| Formula | Symmetry | Method | Remark | Result |
|---|---|---|---|---|
| Co2Au2InSb | P-6m2 | rMGGAC | another spin order may be lower | total magnetization per formula unit 1.72 μ_B |
| NbSbO4 | Pna21 | r2SCAN+rVV10 | - | total spin moment 0.00 μB per formula unit |